First-principles data

SevenNet-l3i5 (machine-learned potential) gives orthorhombic Ba3SrAsBiO [Imm2] a unit-cell volume (Z = 2) of 493.5 Å³. r2SCAN+rVV10 gives triclinic Hg2O (dimercury oxide) [P-1] a unit cell volume (18 atoms) of 341.6 Å³. EAM (force field) gives NiCu3 [C2/m] a unit cell volume (8 atoms) of 92.87 Å³ and a volume per atom of 11.61 Å³. PBEsol predicts that orthorhombic Ta-Nb-Fe compound Ta3Nb2Fe [Cmmm] has a unit cell volume (Z = 2) of 195.7 Å³. PET-MAD-S 1.6 (machine-learned potential) predicts that vacancy-ordered double perovskite cesium hexachloroplatinate(IV) has a volume of the unit cell of 1104 Å³ and a number of formula units Z of 4. MACE-MPA-0 (machine-learned potential) predicts that Y5Se7 [C2/m] has a volume of the unit cell (Z = 2) of 630.2 Å³. r2SCAN gives tetragonal V2NiC2 (vanadium nickel carbide) [I4/mmm] a unit cell volume (Z = 2) of 96.40 Å³. rVV10 predicts that tetragonal Ba-Mg-Pb compound BaMgPb [P4/nmm] has a conventional cell volume (Z = 2) of 209.9 Å³ and a volume per atom of 34.99 Å³.